Computed values

We ran r2SCAN+D4 on P2Br3Cl4 (R3) and found that its cell volume (hexagonal axes, 54 atoms) is 1686 Å³ and its volume per atom is 31.23 Å³. We ran r2SCAN+U on Cu2NiGeO4 (Fmm2, No. 42) and found that its cell volume is 370.6 Å³ and its number of atoms in the cell is 32. We ran rMS-RPBEl on Cs2MgSnTe4 (I-42m, No. 121) and found that its cell volume is 711.6 Å³ and its number of formula units Z is 2. When Li6Sr5 (Cmmm, No. 65) is calculated with r2SCAN, the cell volume (Z = 2) is 845.9 Å³. When ScHfRuRh (P4mm, No. 99) is calculated with r2SCAN, the cell volume (4 atoms) is 67.08 Å³. We ran HSE06 on Ca2C (Fm-3m, No. 225) and found that its cell volume is 246.6 Å³, its number of formula units Z is 4 and its volume per atom is 20.55 Å³. We ran PBEsol on orthorhombic dicalcium germanide and found that its cell volume (12 atoms) is 323.9 Å³. We ran PET-OMat-S (machine-learned potential) on beta-diplatinum silicide and found that its cell volume (Z = 3) is 133.8 Å³ and its volume per atom is 14.87 Å³. We ran r2SCAN+rVV10 on GeRu2O7 (C2221) and found that its cell volume is 1210 Å³ and its number of atoms in the cell is 120. When PtAl (C2/m, No. 12) is calculated with PET-OMAD-S (machine-learned potential), the cell volume is 116.4 Å³ and the number of atoms in the cell is 8. We ran PBE on PtPd2CoSi4 (Pm, No. 6) and found that its cell volume (Z = 1) is 113.9 Å³ and its volume per atom is 14.24 Å³. When SmPd2Ga2 (I4/mmm, No. 139) is calculated with r2SCAN, the cell volume is 186.1 Å³, the number of formula units Z is 2 and the volume per atom is 18.61 Å³. When U3Pt3Sn4 (I-43d) is calculated with r2SCAN, the cell volume is 941.6 Å³ and the number of formula units Z is 4. We ran optPBE-vdW on CrGaS3 (Cmc2_1, No. 36) and found that its cell volume is 400.1 Å³ and its number of formula units Z is 4. We ran r2SCAN on Te2Se (C2, No. 5) and found that its cell volume is 200.0 Å³ and its number of atoms in the cell is 6. When ScY3O6 (R3) is calculated with PBEsol, the cell volume (hexagonal axes, 30 atoms) is 405.5 Å³. We ran r2SCAN on Hf3Rh2IrGa3 (P-62m, No. 189) and found that its cell volume is 149.1 Å³ and its number of formula units Z is 1. We ran PBE on Ga3P2Sb (Imm2, No. 44) and found that its cell volume is 282.8 Å³ and its number of atoms in the cell is 12. When La2PtAlPb2 (Imm2, No. 44) is calculated with PBE, the cell volume is 336.9 Å³ and the number of formula units Z is 2. We ran PBEsol on InNbO4 (P21212) and found that its cell volume (12 atoms) is 145.1 Å³. We ran PW91 on PdCdP4 (Pc, No. 7) and found that its cell volume (Z = 2) is 227.4 Å³ and its volume per atom is 18.95 Å³. When Ba3Zn2O5 (Immm) is calculated with r2SCAN, the cell volume (20 atoms) is 337.3 Å³. We ran r2SCAN on Ge2As2O7 (P-1) and found that its cell volume is 700.5 Å³ and its number of formula units Z is 4. When HfWV2C4 (C2/m, No. 12) is calculated with r2SCAN+D3(BJ), the cell volume is 160.6 Å³, the number of formula units Z is 2 and the volume per atom is 10.04 Å³.